Simulation summary

* SrFeGe2 [P21/m]: DFT (r2SCAN) energy above the ground-state hull 121 meV atom⁻¹, cohesive energy 3.87 eV atom⁻¹, DOS at the Fermi level 0.46 per eV per atom, bare Sommerfeld coefficient 4.28 mJ/(mol K²), density 5.71 g/cm^3
* SrCa₂Cu₂ [#127]: DFT (r2SCAN) energy above the ground-state hull 85 meV atom⁻¹, cohesive energy 2.75 eV atom⁻¹, DOS at the Fermi level 0.87 per eV per atom, bare Sommerfeld coefficient 10.25 mJ/(mol K²), density 3.50 g/cm^3
* Au3Ga [I4/mcm]: DFT (r2SCAN) energy above the ground-state hull 59 meV atom⁻¹, cohesive energy 3.33 eV atom⁻¹, DOS at the Fermi level 0.29 per eV per atom, bare Sommerfeld coefficient 2.76 mJ/(mol K²), density 15.89 g/cm^3, heat of formation with spin-orbit effects included -0.061 eV atom⁻¹
* RhPd₈Ag₂ [#12]: DFT (r2SCAN) energy above the ground-state hull 39 meV atom⁻¹, cohesive energy 3.99 eV atom⁻¹, DOS at the Fermi level 1.00 per eV per atom, bare Sommerfeld coefficient 25.9 mJ/(mol K²), density 11.56 g/cm^3
* Zr3Ru [Immm]: DFT (r2SCAN) energy above the ground-state hull 38 meV atom⁻¹, cohesive energy 6.16 eV atom⁻¹, DOS at the Fermi level 0.95 per eV per atom, bare Sommerfeld coefficient 8.92 mJ/(mol K²), density 7.74 g/cm^3
* Ti₄RhZn [#123]: DFT (r2SCAN) energy above the ground-state hull 0.0 meV atom⁻¹, cohesive energy 4.70 eV atom⁻¹, DOS at the Fermi level 0.63 per eV per atom, bare Sommerfeld coefficient 8.88 mJ/(mol K²), density 6.36 g/cm^3
* Y₂CuSn [#11]: DFT (r2SCAN) energy above the ground-state hull 75 meV atom⁻¹, cohesive energy 4.42 eV atom⁻¹, DOS at the Fermi level 0.45 per eV per atom, bare Sommerfeld coefficient 4.28 mJ/(mol K²), density 6.04 g/cm^3, heat of formation with spin-orbit effects included -0.577 eV atom⁻¹
* Ta₂Co₃Ga [#194]: DFT (r2SCAN) energy above the ground-state hull 103 meV atom⁻¹, cohesive energy 5.70 eV atom⁻¹, DOS at the Fermi level 0.71 per eV per atom, bare Sommerfeld coefficient 10.08 mJ/(mol K²), density 12.4 g/cm^3, heat of formation with spin-orbit effects included -0.214 eV atom⁻¹
* CsRb₄KBi₂ [#187]: r²SCAN+rVV10 energy above the ground-state hull 39 meV atom⁻¹, cohesive energy 1.74 eV atom⁻¹, DOS at the Fermi level 0.03 per eV per atom, bare Sommerfeld coefficient 0.64 mJ/(mol K²), density 3.82 g/cm^3, heat of formation with spin-orbit effects included -0.472 eV atom⁻¹
* Cr5As4 [I4/m]: DFT (r2SCAN) energy above the ground-state hull 86 meV atom⁻¹, cohesive energy 3.49 eV atom⁻¹, DOS at the Fermi level 0.40 per eV per atom, bare Sommerfeld coefficient 8.55 mJ/(mol K²), density 6.14 g/cm^3
* FeNi₆Sb [#123]: DFT (r2SCAN) energy above the ground-state hull 36 meV atom⁻¹, cohesive energy 4.48 eV atom⁻¹, DOS at the Fermi level 0.75 per eV per atom, bare Sommerfeld coefficient 14.16 mJ/(mol K²), density 9.35 g/cm^3, heat of formation with spin-orbit effects included -0.092 eV atom⁻¹
* Sc₃VRu₄ [#166]: DFT (r2SCAN) energy above the ground-state hull 5 meV atom⁻¹, cohesive energy 5.79 eV atom⁻¹, DOS at the Fermi level 0.48 per eV per atom, bare Sommerfeld coefficient 9.12 mJ/(mol K²), density 7.93 g/cm^3
* UMn₂Al₁₀ [#63]: DFT (r2SCAN) energy above the ground-state hull 0.0 meV atom⁻¹, cohesive energy 3.92 eV atom⁻¹, DOS at the Fermi level 0.48 per eV per atom, bare Sommerfeld coefficient 14.8 mJ/(mol K²), density 4.91 g/cm^3, heat of formation with spin-orbit effects included -0.243 eV atom⁻¹
* Ti₃RhAl₂C [#227]: DFT (r2SCAN) energy above the ground-state hull 0.0 meV atom⁻¹, cohesive energy 5.77 eV atom⁻¹, DOS at the Fermi level 0.55 per eV per atom, bare Sommerfeld coefficient 9.10 mJ/(mol K²), density 5.38 g/cm^3
* ScCuIn [#189]: DFT (r2SCAN) energy above the ground-state hull 0.0 meV atom⁻¹, cohesive energy 3.87 eV atom⁻¹, DOS at the Fermi level 0.33 per eV per atom, bare Sommerfeld coefficient 2.31 mJ/(mol K²), density 6.71 g/cm^3
* HfZrS [#156]: DFT (r2SCAN) energy above the ground-state hull 47 meV atom⁻¹, cohesive energy 6.20 eV atom⁻¹, DOS at the Fermi level 0.28 per eV per atom, bare Sommerfeld coefficient 1.95 mJ/(mol K²), density 8.43 g/cm^3, heat of formation with spin-orbit effects included -1.193 eV atom⁻¹
* Ba8SrPt4 [C2/m]: DFT (r2SCAN) energy above the ground-state hull 27 meV atom⁻¹, cohesive energy 3.79 eV atom⁻¹, DOS at the Fermi level 0.52 per eV per atom, bare Sommerfeld coefficient 16.0 mJ/(mol K²), density 5.47 g/cm^3, heat of formation with spin-orbit effects included -0.606 eV atom⁻¹
* Y₃PtAl₃Ge₂ [#189]: DFT (r2SCAN) energy above the ground-state hull 0.0 meV atom⁻¹, cohesive energy 5.05 eV atom⁻¹, DOS at the Fermi level 0.44 per eV per atom, bare Sommerfeld coefficient 9.45 mJ/(mol K²), density 6.42 g/cm^3, heat of formation with spin-orbit effects included -0.981 eV atom⁻¹
* CrMnNiGa [#216]: DFT (r2SCAN) energy above the ground-state hull 54 meV atom⁻¹, cohesive energy 3.77 eV atom⁻¹, DOS at the Fermi level 0.63 per eV per atom, bare Sommerfeld coefficient 5.92 mJ/(mol K²), density 7.63 g/cm^3
* LaIr₂Sn₂ [#139]: DFT (r2SCAN) energy above the ground-state hull 65 meV atom⁻¹, cohesive energy 5.55 eV atom⁻¹, DOS at the Fermi level 0.68 per eV per atom, bare Sommerfeld coefficient 8.00 mJ/(mol K²), density 11.43 g/cm^3, heat of formation with spin-orbit effects included -0.609 eV atom⁻¹
* Ag₂InGa₂ [#194]: DFT (r2SCAN) energy above the ground-state hull 79 meV atom⁻¹, cohesive energy 2.72 eV atom⁻¹, DOS at the Fermi level 0.32 per eV per atom, bare Sommerfeld coefficient 3.70 mJ/(mol K²), density 7.62 g/cm^3
* Ag5GaAl6 [C2/m]: DFT (r2SCAN) energy above the ground-state hull 42 meV atom⁻¹, cohesive energy 3.22 eV atom⁻¹, DOS at the Fermi level 0.28 per eV per atom, bare Sommerfeld coefficient 7.8 mJ/(mol K²), density 6.46 g/cm^3
* YFe₂GeSi [#107]: DFT (r2SCAN) energy above the ground-state hull 8 meV atom⁻¹, cohesive energy 4.93 eV atom⁻¹, DOS at the Fermi level 0.27 per eV per atom, bare Sommerfeld coefficient 3.20 mJ/(mol K²), density 6.20 g/cm^3
* Y₂ScAgC [#123]: DFT (r2SCAN) energy above the ground-state hull 62 meV atom⁻¹, cohesive energy 4.92 eV atom⁻¹, DOS at the Fermi level 0.69 per eV per atom, bare Sommerfeld coefficient 8.10 mJ/(mol K²), density 5.24 g/cm^3